[r2SCAN's bands fitted to HSE06's (with spin-orbit coupling)] 1T-tin diselenide (space group P-3m1), temperature: 300, bands: hse06, carriers: electrons, doping: 19: Eg of the adopted band structure in HSE06 with spin-orbit interaction = 1.07 eV
[r2SCAN's bands fitted to HSE06's (with spin-orbit coupling)] Au3Ge5P6 (space group I-43m), temperature: 900, bands: hse06, carriers: electrons, doping: 19: Eg of the adopted band structure in HSE06 with spin-orbit interaction = 0.80 eV
[r2SCAN's bands fitted to HSE06's (with spin-orbit coupling)] SnSb2Te4 (space group R-3m), temperature: 600, bands: hse06, carriers: holes, doping: 19: Eg of the adopted band structure in HSE06 with spin-orbit interaction = 0.12 eV
[r2SCAN's bands fitted to HSE06's (with spin-orbit coupling)] AgCu2TaTe4 (space group P-42m), temperature: 600, bands: hse06, carriers: holes, doping: 19: Eg of the adopted band structure in HSE06 with spin-orbit interaction = 1.52 eV